DFT results

Cu₂CoSn₃S₈ (No. 166), 119Sn Mössbauer spectrum
functional: DFT-r2SCAN
Sn isomer shift relative to CaSnO₃ or SnO₂: 1.40 mm/s
quadrupole splitting (QS) at the Sn site: 0.36 mm/s
electric field gradient V_zz at Sn: 3.78 ×10²¹ V/m²
EFG asymmetry parameter η at the Sn site: 1

full-Heusler Ni2HfSn (Fm-3m), 119Sn Mössbauer spectrum
functional: DFT-r2SCAN
Sn isomer shift relative to CaSnO₃ or SnO₂: 1.19 mm/s
quadrupole splitting (QS) at the Sn site: 0.00 mm/s

AgCuHgSnSe₄ (No. 82), 119Sn Mössbauer spectrum
functional: r²SCAN+rVV10
Sn isomer shift relative to CaSnO₃ or SnO₂: 1.84 mm/s
quadrupole splitting (QS) at the Sn site: -0.15 mm/s
electric field gradient V_zz at Sn: 1.80 ×10²¹ V/m²
EFG asymmetry parameter η at the Sn site: 0.00

CsSnI₄ (No. 63), 119Sn Mössbauer spectrum
functional: r²SCAN+rVV10
Sn isomer shift relative to CaSnO₃ or SnO₂: 2.57 mm/s
quadrupole splitting (QS) at the Sn site: -0.96 mm/s
electric field gradient V_zz at Sn: 11.5 ×10²¹ V/m²
EFG asymmetry parameter η at the Sn site: 0.07

Cu2SnS3 (Fdd2), 119Sn Mössbauer spectrum
functional: DFT-r2SCAN
Sn isomer shift relative to CaSnO₃ or SnO₂: 1.80 mm/s
quadrupole splitting (QS) at the Sn site: 1.00 mm/s
electric field gradient V_zz at Sn: -11.3 ×10²¹ V/m²
EFG asymmetry parameter η at the Sn site: 0.64

Sr₂Cu₃SnGe₄ (No. 115), 119Sn Mössbauer spectrum
functional: DFT-r2SCAN
Sn isomer shift relative to CaSnO₃ or SnO₂: 1.86 mm/s
quadrupole splitting (QS) at the Sn site: 0.71 mm/s
electric field gradient V_zz at Sn: -8.52 ×10²¹ V/m²
EFG asymmetry parameter η at the Sn site: 0.00

Y₂CuSn (No. 11), 119Sn Mössbauer spectrum
functional: DFT-r2SCAN
Sn isomer shift relative to CaSnO₃ or SnO₂: 1.75 mm/s
quadrupole splitting (QS) at the Sn site: 0.23 mm/s
electric field gradient V_zz at Sn: -2.63 ×10²¹ V/m²
EFG asymmetry parameter η at the Sn site: 0.44

YAuSnSe3 (Pnma), 119Sn Mössbauer spectrum
functional: r²SCAN+rVV10
Sn isomer shift relative to CaSnO₃ or SnO₂: 3.25 mm/s
quadrupole splitting (QS) at the Sn site: -0.82 mm/s
electric field gradient V_zz at Sn: 8.76 ×10²¹ V/m²
EFG asymmetry parameter η at the Sn site: 0.89